[r2SCAN] calcium thorium cobalt hydride (CaThCoH5) (space group I4mm): maximum local magnetic moment = 0.81 μB, spontaneous magnetization = 0.00 T, ferromagnetic stabilization energy relative to the lowest competing magnetic order = -61.6 meV per magnetic atom
[PBEsol, from the optical spectrum] CaZn2Al2 intermetallic (space group I4/mmm), wavelength: 633, thickness: 10: intraband plasma energy ħω_p = 6.30 eV